Compound & Space group & Case & Functional & Result & measured \\
\hline
CsCl-type CsI & Pm-3m, #221 & - & LDA & mean linear thermal expansion coefficient at 300 K 38.88 10⁻⁶/K; mean Grüneisen parameter at 300 K 2.057; heat capacity at constant pressure at 300 K 53.14 J/(mol K); entropy at 298.15 K 117.52 J/(mol K) & linear thermal expansion coefficient 48 10⁻⁶/K (300 K), Grüneisen parameter 2.01 (CsCl type, 270 K, thermal expansion), heat capacity 52.8 J/(mol K) (298 K), standard entropy 127 J/(mol K) (298 K) \\
Mo$_3$VTa$_4$ & Pmmm, #47 & - & r2SCAN & energy above hull 29 meV/atom; cohesive energy 6.83 eV/atom; states at Fermi level 0.78 per eV per atom; unenhanced Sommerfeld coefficient 14.72 mJ/(mol K²); density 13.32 g/cm³; formation energy with spin-orbit coupling -0.164 eV/atom & - \\
NiSi$_2$P$_3$ & Imm2, #44 & +3% uniaxial strain along [001], other dimensions held & PBEsol+DMFT & electronic heat capacity coefficient γ 3.882 mJ/(mol K²) & - \\
SnAl$_3$Pd$_4$La$_2$ & P-4m2, #115 & - & r2SCAN & energy above hull 44 meV/atom; cohesive energy 4.71 eV/atom; states at Fermi level 0.60 per eV per atom; unenhanced Sommerfeld coefficient 14.3 mJ/(mol K²); density 7.34 g/cm³; formation energy with spin-orbit coupling -0.882 eV/atom & - \\
Ga$_2$TiZr$_2$ & P4/mbm, #127 & - & PBEsol+DMFT & electronic heat capacity coefficient γ 24.345 mJ/(mol K²) & - \\
Fe$_8$N$_3$ & C2, #5 & - & r2SCAN & energy above hull 108 meV/atom; cohesive energy 4.69 eV/atom; states at Fermi level 0.58 per eV per atom; unenhanced Sommerfeld coefficient 15.1 mJ/(mol K²); density 7.12 g/cm³ & - \\
Ti$_2$Zr$_3$Mg & P4/mmm, #123 & - & r2SCAN & energy above hull 48 meV/atom; cohesive energy 4.65 eV/atom; states at Fermi level 1.01 per eV per atom; unenhanced Sommerfeld coefficient 14.28 mJ/(mol K²); density 5.12 g/cm³ & - \\
Bi$_2$Mg$_2$Sr & P-3m1, #164 & - & r2SCAN+rVV10 & vibrational entropy (50 K) 35.5 J/(mol K); vibrational entropy (100 K) 86.5 J/(mol K); vibrational entropy (200 K) 158.5 J/(mol K); vibrational entropy (298 K) 205.5 J/(mol K); vibrational entropy (600 K) 290.5 J/(mol K); vibrational entropy (1000 K) 354.0 J/(mol K) & - \\